Computed values

Compound	Space group	System	Functional	Remark	Result	observed
cubic Bi12SnO20	I23	interstitial bismuth, optimal growth conditions for forming the defect	r²SCAN with HSE06 band edges	further charges may be stable	formation energy with Fermi level in mid gap 1.94 eV	-
tetragonal Ti2CoPt	P4/mmm	-	r2SCAN meta-GGA	-	log moment slope with log volume 2.91; hydrostatic bulk modulus 171 GPa	-
hexagonal Gd5Pb3	P63/mcm	-	r2SCAN meta-GGA	-	highest phonon frequency 145 cm-1; mean phonon frequency 83 cm-1; Debye temperature of the mean phonon frequency 159 K; widest phonon gap 0 cm-1; zero point energy 15.5 meV/atom; isochoric specific heat at 298 K 0.140 J/(g K)	-
Ca2InGa	P4/mmm	-	r2SCAN meta-GGA	-	width of hyperbolic range 0.00 eV; mean interband ε2 from 800 to 2500 nm 17	-
zincblende boron arsenide	-	-	DFT (PBEsol)	-	elastic constant C33 278 GPa; elastic constant C44 150 GPa; elastic constant C66 150 GPa	C44 = 149 GPa (cubic, single crystal, 298 K)
rhombohedral ZnTiSb2O6	R3	-	r²SCAN+rVV10	-	density 5.71 g/cm³; energy above competing phases 80 meV/atom; cohesive energy 4.93 eV/atom	-
F-43m AlSb(110) on F-43m AlP(110)	-	-	r²SCAN+rVV10	-	work of separation 0.87 J/m²; shortest distance across 2.41 Å; interface dipole 0.04 eV	-
Ga8AsP3Sb4	C2	-	SOGGA11	doubtful: it includes the strain energy of another functional's geometry	formation energy -0.15 eV per atom	-
beta-MoO3	P21/c	at 600 K	r2SCAN meta-GGA	-	lattice thermal conductivity within one 100 nm grain (a) 2.2 W/(m K); lattice thermal conductivity within one 100 nm grain (b) 2.3 W/(m K); lattice thermal conductivity within one 100 nm grain (c) 4.3 W/(m K)	-
HfMn4Pt15	P4/mmm	-	r2SCAN meta-GGA	-	field gradient's asymmetry (Hf) 0.00	-
tetragonal HoTiGe	P4/nmm	-	r2SCAN meta-GGA	-	field gradient Vzz (Ti) -0.43 ×10²¹ V/m²; field gradient's asymmetry (Ti) 0.00; quadrupole coupling size (Ti) 2.55 MHz; highest NQR line (Ti) 0.547 MHz; field gradient Vzz (Ge) 1.39 ×10²¹ V/m²; field gradient's asymmetry (Ge) 0.00	-
monoclinic Mg2Cu2Ga3	C2/m	-	r2SCAN meta-GGA	-	width of hyperbolic range 0.00 eV; mean interband ε2 from 800 to 2500 nm 42	-
tetragonal lanthanum silver oxysulfide	P4/nmm	sulfur on the oxygen site, optimal growth conditions for forming the defect	r²SCAN with HSE06 band edges	further charges may be stable; The perfect crystal gains by a distortion that a defect or a carrier set off in another calculation, so it is probably unstable at 0 K, and these numbers are for the undistorted form	formation energy with Fermi level at valence band top (charge +2) 1.34 eV; formation energy with Fermi level at valence band top (charge 0) 2.07 eV	-
ZnTiF6	R-3	interstitial H	r²SCAN with HSE06 band edges	-	unpaired electrons (charge +1) 0.00; unpaired electrons (charge 0) 1; unpaired electrons (charge -1) 0.00	-
triclinic C14H18Cl2N2Pd	P-1	-	r²SCAN+rVV10 shifted to the HSE06 gap	-	onset of direct absorption at 1 per μm 4.46 eV; computed onset above band gap 0.35 eV; onset of direct absorption at 10 per μm 5.30 eV; direct absorption at 589 nm 0.00 per μm; efficiency of an ideal solar cell 0.5 μm thick by direct absorption 0.0 %	-
orthorhombic YCuGa2	Cmmm	-	r2SCAN meta-GGA	-	absorption of a small sphere in water (400 to 700 nm) 20 μm²/μm³; absorption of a small sphere in water (700 to 1350 nm) 7.4 μm²/μm³	-
hexagonal ScFeGe	P-62m	-	r2SCAN meta-GGA	-	electrons per atom (filled shells, Sc 3d) 1.9; band centre from the Fermi level (filled shells, Sc 3d) -1.93 eV; electrons per atom (filled shells, Fe 3d) 6.7; band centre from the Fermi level (filled shells, Fe 3d) -2.64 eV; electrons per atom (filled shells, Ge 4s) 1.4; band centre from the Fermi level (filled shells, Ge 4s) -9.09 eV	-
triclinic barium pyrosulfate	P-1	(01-1) surface, O termination above S and 2 O	r2SCAN meta-GGA	-	filled surface states above valence top 0.87 eV; tensile surface stress averaged over directions 0.2 N/m	-
PtS	P42/m	temperature: 300	Boltzmann equation in PET-MAD, on a structure that the potential relaxed and DFT didn't	-	mean lattice thermal conductivity at 300 K by the Boltzmann equation in a learned potential 34.36 W/(m K); lattice thermal conductivity in its best direction at 300 K by the Boltzmann equation in a learned potential 36.06 W/(m K); lattice thermal conductivity in its worst direction at 300 K by the Boltzmann equation in a learned potential 30.94 W/(m K); ratio of the best direction's lattice thermal conductivity to the worst's at 300 K by the Boltzmann equation in a learned potential 1.17; mean lattice thermal conductivity with one isotope of each element at 300 K by the Boltzmann equation in a learned potential 36.99 W/(m K); mean width of the phonons, as a share of their frequency, at 300 K by the Boltzmann equation in a learned potential 0.15 %	-
rhombohedral Rb3YCl6	R-3	-	DFT-LDA	-	volume 31.9 Å³ per atom	-
monoclinic Fe3Co4	Cm	-	r2SCAN meta-GGA	-	resistivity times mean free path along worst axis 8.58 ×10⁻¹⁶ Ω m²; spin polarisation of current 70 %	-
orthorhombic rubidium tetrachlorogallate	Pnma	holes	r²SCAN+SOC	The holes are so heavy that they may hop rather than move in bands, which the calculation assumes	Seebeck coefficient at 300 K (doping 1e+18 per cm³) 725 μV/K; Seebeck coefficient at 300 K (doping 1e+19 per cm³) 526 μV/K; Seebeck coefficient at 300 K (doping 1e+20 per cm³) 328 μV/K; Seebeck coefficient at 300 K (doping 1e+21 per cm³) 132 μV/K	-
monoclinic Mg2TeSe	Cm	-	r²SCAN+rVV10 and r²SCAN	-	electron Frohlich coupling 0.617; electron polaron binding 24 meV; electron polaron mass 0.23 m_e; hole Frohlich coupling 1.50; hole polaron binding 60 meV; hole polaron mass 1.2 m_e	-
melt-quenched amorphous GeSe (atomic ratio Ge:Se = 26:74)	-	-	r²SCAN+rVV10	a learned potential made the glass; this method failed its lab check; its conductivities tend to be low	Allen-Feldman thermal conductivity at 300 K 0.140 W/(m K); thermal diffusivity at 300 K 0.111 mm²/s	-
tetragonal YScIn	I4mm	-	r2SCAN meta-GGA	-	permittivity at 633 nm (ε1) 0.06; permittivity at 633 nm (ε2) 17	-
monoclinic Ba4Au2O	P21/m	-	r2SCAN meta-GGA	elastically unstable	density 6.04 g/cm³	-
orthorhombic CaGa2S2Se2	Cccm	-	r2SCAN meta-GGA	-	mean electron effective mass 0.44 electron masses	-
orthorhombic Mg2VIr3	Cmmm	-	r2SCAN meta-GGA	-	mean Bader basin volume (Mg) 4.7 Å³; mean Bader basin volume (V) 8.5 Å³; mean Bader basin volume (Ir) 22.6 Å³	-
R-niobium pentoxide	C2/m	substitutional molybdenum on the niobium site	r²SCAN with HSE06 band edges	further charges may be stable	emission width at 300 K (hole capture at charge 0) 0.65 eV	-
monoclinic Na4Co3PaO8	C2/m	-	r²SCAN+U	-	electron density of states mass 13 m_e; effective density of conduction states at 300 K 1.2e+21 per cm³; distance to the next conduction band of its spin 0.18 eV; distance to the conduction bottom of the other spin 1.89 eV; hole mass 1.3 m_e; hole density of states mass 1.6 m_e	-
trigonal Cs3LaSb2O6	P-3m1	-	r2SCAN meta-GGA	-	field gradient Vzz (La) 0.51 ×10²¹ V/m²; field gradient's asymmetry (La) 0.00; quadrupole coupling size (La) 2.52 MHz; highest NQR line (La) 0.540 MHz; field gradient Vzz (Sb) -29.2 ×10²¹ V/m²; field gradient's asymmetry (Sb) 0.00	-
triclinic Ca4ZrN4	P-1	(01-1) surface, Ca termination above N and Ca	r2SCAN meta-GGA	-	outer atoms move out from slab middle (Ca) -0.02 Å	-